Within PBE0, a defect pair of Sr replacing Hf and H in an interstitial position in HfO4Zr in Pc (ordered arrangement of the alloy atoms) (remark: the host may rearrange around Sr_Hf–H_i(+1)) is found to have an E(1-/1+) - E_VBM of 1.48 eV.
Within r2SCAN with HSE06 band edges, a Ga vacancy defect in orthorhombic AlGaN2 in Pmc2_1 is found to have an E(3-/2-) - E_VBM of 3.06 eV and an E_CBM - E(3-/2-) of 1.32 eV.
Mg replacing Si in β-N4Si3 was studied in HSE06, where its E(1-/0) - E_VBM equals 0.54 eV, its E_CBM - E(1-/0) equals 5.24 eV, its E(2-/1-) - E_VBM equals 1.41 eV and its E_CBM - E(2-/1-) equals 4.37 eV.
Within r2SCAN with HSE06 band edges, La replacing Ba in monoclinic BaO3Sn2 in C2/c (remark: further charges may be stable) is found to have an E(0/1+) - E_VBM of 1.59 eV.